r2SCAN run on Ba2CuAl4Si3 in P-4m2 finished: average Bader charge of Ba = 1.16 e, average Bader charge of Cu = -1.13 e, average Bader charge of Al = 1.29 e, average Bader charge of Si = -2.13 e
r2SCAN run on orthorhombic CrYSb3 in Pbcm finished: average Bader charge of Y = 1.68 e, average Bader charge of Cr = 0.66 e, average Bader charge of Sb = -0.78 e
r2SCAN run on monoclinic Zr8O3N in C2/m finished: average Bader charge of Zr = 0.90 e, average Bader charge of O = -1.51 e, average Bader charge of N = -1.95 e
r2SCAN+U run on triclinic Co2NiBaF8 in P-1 finished: average Bader charge of Ba = 1.74 e, average Bader charge of Ni = 1.51 e, average Bader charge of Co = 1.53 e, average Bader charge of F = -0.79 e
r2SCAN+rVV10 run on monoclinic LaTl2KBr6 in P2_1/c finished: average Bader charge of K = 0.84 e, average Bader charge of Tl = 0.70 e, average Bader charge of La = 2.01 e, average Bader charge of Br = -0.71 e
r2SCAN run on monoclinic AgAsS2 in P2_1 finished: average Bader charge of Ag = 0.44 e, average Bader charge of As = 0.87 e, average Bader charge of S = -0.66 e
r2SCAN+rVV10 run on monoclinic CH8AsN3O4 in P2_1/c finished: average Bader charge of C = 1.86 e, average Bader charge of H = 0.53 e, average Bader charge of As = 2.81 e, average Bader charge of O = -1.24 e, average Bader charge of N = -1.33 e
r2SCAN+U run on Ba2Cu2F7 in P-1 finished: average Bader charge of Ba = 1.73 e, average Bader charge of Cu = 1.08 e, average Bader charge of F = -0.80 e
r2SCAN run on monoclinic TiAg2F7 in C2/c finished: average Bader charge of Ag = 1.11 e, average Bader charge of Ti = 2.52 e, average Bader charge of F = -0.68 e
r2SCAN run on orthorhombic ZnRh5Zr6 in Immm finished: average Bader charge of Zr = 1.52 e, average Bader charge of Rh = -1.70 e, average Bader charge of Zn = -0.61 e
r2SCAN run on Na2RhCuH6 in P-3m1 finished: average Bader charge of Na = 0.86 e, average Bader charge of Rh = 0.01 e, average Bader charge of Cu = 0.37 e, average Bader charge of H = -0.35 e
r2SCAN run on RaSrZrSnO6 in F-43m finished: average Bader charge of Ra = 1.61 e, average Bader charge of Sr = 1.65 e, average Bader charge of Zr = 2.64 e, average Bader charge of Sn = 2.56 e, average Bader charge of O = -1.41 e